compound  symmetry  functional  cohesion energy calculated with SO coupling [eV/atom]
MnN4WZn2  I-42m, tetragonal  r2SCAN  4.58
CuLa2O6Pt  P21/c, monoclinic  r2SCAN  5.65
B2MgO6Pt  R-3, rhombohedral  r2SCAN  5.76